DFT results

compound, space group, functional, remark, result
MgZn2-type ThMn2, -, PBEsol, -, cell volume (12 atoms) 194.9 Å³
orthorhombic V13Cr3, Amm2, r2SCAN, -, unit cell volume (Z = 2) 411.2 Å³
hexagonal NdZnON, P6_3mc, r2SCAN, -, cell volume V 144.6 Å³; number of atoms in the cell 8
monoclinic Ga2S3, Cc, MACE-MPA-0+D3(BJ) (machine-learned potential), -, unit cell volume 434.6 Å³; number of atoms in the cell 20; volume per atom 21.73 Å³
rhombohedral RbNa2LaCl6, R3, r2SCAN+rVV10, -, "unit-cell volume (hexagonal axes, 30 atoms) 871.8 Å³"
hexagonal TbGa2, P6/mmm, r2SCAN, -, unit-cell volume (Z = 1) 63.00 Å³
rhombohedral GaB6P7, R3m, r2SCAN, -, volume of the conventional unit cell (hexagonal axes) 534.6 Å³; number of formula units Z 3; volume per atom 12.73 Å³
MnAu, P4/mmm, r2SCAN, -, conventional cell volume 32.96 Å³; number of atoms in the cell 2
orthorhombic Nb4Ru4CN3, Pmm2, PET-MAD-S 1.6 (machine-learned potential), -, unit cell volume (Z = 1) 144.6 Å³
cubic LiZrRuBi, F-43m, LDA, -, unit cell volume 267.5 Å³; number of atoms in the cell 16
orthorhombic CClN, Imm2, r2SCAN+D4, -, volume of the conventional unit cell (Z = 2) 130.5 Å³; volume per atom 21.75 Å³
rhombohedral Te4O9, R-3, r2SCAN, -, volume of the conventional unit cell (hexagonal axes) 1134 Å³; number of atoms in the cell 78
tetragonal NbNi8, I4/mmm, HISS, doubtful: the cell isn't fully relaxed, cell volume (18 atoms) 212.4 Å³
Ti5Te, Cmmm, PBEsol, -, cell volume 205.1 Å³; number of atoms in the cell 12; volume per atom 17.09 Å³
Sc2InGa2N5, C2/m, r2SCAN, -, volume of the unit cell 217.7 Å³; number of atoms in the cell 20; volume per atom 10.89 Å³
SnGe, Pmma, r2SCAN, -, unit cell volume (4 atoms) 115.4 Å³
monoclinic Hf5Nb3N8, P2/m, PBE, -, unit-cell volume 182.0 Å³; number of atoms in the cell 16
α-SnO, P4/nmm, vdW-DF-cx, -, cell volume V (Z = 2) 71.77 Å³
trigonal In2Al4NSb5, P3m1, LDA, -, volume of the conventional unit cell (12 atoms) 322.0 Å³
rhombohedral AcOF, R-3m, r2SCAN, -, cell volume V (hexagonal axes) 319.7 Å³; number of formula units Z 6; volume per atom 17.76 Å³
CsCu4Se3, P4/mmm, r2SCAN+rVV10, -, unit cell volume 164.6 Å³; number of formula units Z 1; volume per atom 20.57 Å³
rhombohedral Lu4SnGe3O14, R-3m, PBEsol, -, unit-cell volume (hexagonal axes) 738.5 Å³; number of atoms in the cell 66
monoclinic CsKAu2Cl8, C2, PBEsol, -, volume of the unit cell 710.9 Å³; number of formula units Z 2; volume per atom 29.62 Å³
rhombohedral Cr2Ta2O11, R-3m, r2SCAN+rVV10, -, conventional cell volume (hexagonal axes) 629.5 Å³; number of formula units Z 3; volume per atom 13.99 Å³